According to vdW-DF3-opt2, titanium triselenide (space group P2$_{1}$/m) has a total magnetic moment per formula unit of 0.00 μB.
According to DFT-HSE06, NaAcTeF$_{2}$ (space group R$\bar{3}$m) has a net moment of 0.00 μB/formula unit.
According to r²SCAN+rVV10, Ge$_{2}$Cl$_{3}$F (space group Cm) has a net moment per formula unit of 0.00 μB.
At the DFT-PBE level, TaTc (space group Pm$\bar{3}$m) shows a magnetic moment of 0.00 μB per formula unit.